* CrInBr6 in C2: r²SCAN+U+rVV10 hole mass along an axis tilted 3° from [101] 1.4 m_e, mh* (∥ b) 3.4 m_e, hole mass along an axis tilted 3° from [10−1] 8.7 m_e
* C5H6ClN3 in P21/c: r²SCAN+rVV10 theoretical band-gap energy 3.43 eV